Computed values

- GaBiSr2S5 (space group No. 36): r²SCAN+rVV10 and r²SCAN effective longitudinal optical phonon frequency 28 meV
- Cu2SiSeS2 (space group Imm2): r2SCAN effective longitudinal optical phonon frequency 40 meV
- baddeleyite-type TiO2 (space group No. 14): r2SCAN effective longitudinal optical phonon frequency 92 meV
- TiPb15O17 (space group No. 25): r²SCAN+rVV10 and r²SCAN effective longitudinal optical phonon frequency 52 meV
- InTeCl (space group No. 14): r²SCAN+rVV10 and r²SCAN effective longitudinal optical phonon frequency 17 meV
- RhScF6 (space group No. 148): r2SCAN effective longitudinal optical phonon frequency 70 meV
- Mo3Te4Se2 (space group No. 187): r²SCAN+rVV10 and r²SCAN effective longitudinal optical phonon frequency 31 meV
- HfS2 (space group P21/m): r2SCAN effective longitudinal optical phonon frequency 39 meV
- gamma-Si3N4 (space group Fd-3m): r2SCAN effective longitudinal optical phonon frequency 126 meV
- Li8N2Te (space group I41md): r2SCAN effective longitudinal optical phonon frequency 47 meV